We ran r²SCAN on RbNaCdO2 [I-4m2] and found that its calculated density is 4.52 g cm⁻³, its formation energy ΔEcp relative to the most competing phases is 96 meV/atom and its E_coh per atom is 2.93 eV/atom.

We ran DFT-LDA on a sheet of 2H-tantalum disulfide (1-layer slab) and found that its cleaving energy is 0.2 J/m2.